First-principles data

We ran r²SCAN on Ti2CoRhSb2 (Pm) and found that its volume of the unit cell (24 atoms) is 428.6 Å³.
When VWO5 (Amm2) is calculated with SevenNet-0 (machine-learned potential), the unit cell volume is 185.8 Å³ and the number of formula units Z is 2.
When scheelite-type PbWO4 (I41/a) is calculated with optB86b-vdW, the cell volume is 362.6 Å³ and the number of atoms in the cell is 24.
We ran r²SCAN on HfMo3N4 (P2/m) and found that its unit cell volume (8 atoms) is 83.39 Å³ and its volume per atom is 10.42 Å³.
We ran r2SCAN+D3(BJ) on NbSe2 (Pa-3) and found that its volume of the conventional unit cell (12 atoms) is 257.1 Å³ and its volume per atom is 21.43 Å³.
When NaTaW2Si6N12 (P63/mcm) is calculated with r²SCAN, the unit-cell volume (44 atoms) is 494.1 Å³.
We ran PBE+D3(BJ) on VMn3O8 (R-3m) and found that its cell volume V (hexagonal axes) is 393.9 Å³ and its number of atoms in the cell is 36.
We ran r2SCAN+rVV10 on Sr2Bi2O7 (Imma) and found that its unit-cell volume (44 atoms) is 659.6 Å³.
We ran PET-OMat-S (machine-learned potential) on AgI (Fm-3m) and found that its unit cell volume is 232.2 Å³ and its number of formula units Z is 4.
We ran PBEsol on FeSn4 (P4/mcc) and found that its unit cell volume (10 atoms) is 219.8 Å³.
When TiZrW2Si2 (I4mm) is calculated with PBEsol, the cell volume V (12 atoms) is 194.7 Å³.
When HfPdGe (F-43m) is calculated with r²SCAN, the unit cell volume is 226.9 Å³, the number of formula units Z is 4 and the volume per atom is 18.91 Å³.
We ran PBEsol+SOC on Be5Zr (P6/mmm) and found that its unit cell volume is 61.42 Å³, its number of formula units Z is 1 and its volume per atom is 10.24 Å³.
When ZnC4H4Se2S2 (C2) is calculated with r²SCAN, the cell volume V (Z = 2) is 463.0 Å³.
When Te2P2O9 (Cc) is calculated with PET-OMat-S (machine-learned potential), the conventional cell volume (Z = 4) is 722.6 Å³.
When NiCuAl2 (P3m1) is calculated with optB88-vdW, the volume of the conventional unit cell (Z = 1) is 54.27 Å³ and the volume per atom is 13.57 Å³.
When Sc2Au3Al5 (Cmc21) is calculated with r²SCAN, the cell volume (Z = 4) is 709.6 Å³.
When GeSi8C (R3m) is calculated with PBEsol, the volume of the conventional unit cell (hexagonal axes, 30 atoms) is 548.4 Å³.
We ran MACE-MPA-0 (machine-learned potential) on CsNaSn2O3 (C2) and found that its volume of the unit cell (Z = 4) is 729.7 Å³ and its volume per atom is 26.06 Å³.
When In4Se3 (R-3m) is calculated with HSE06, the unit-cell volume (hexagonal axes, Z = 3) is 556.6 Å³.
When Al2PAs (R3m) is calculated with LDA, the volume of the unit cell (hexagonal axes) is 253.6 Å³ and the number of formula units Z is 3.
When Sr4In2PN (Amm2) is calculated with PBE, the unit-cell volume (Z = 2) is 488.2 Å³.
We ran r2SCAN+D3(BJ) on Au2SrSnCl6 (R-3) and found that its volume of the unit cell (hexagonal axes) is 848.7 Å³, its number of formula units Z is 3 and its volume per atom is 28.29 Å³.
When YSb (P-6m2) is calculated with r²SCAN, the unit cell volume (Z = 1) is 61.74 Å³.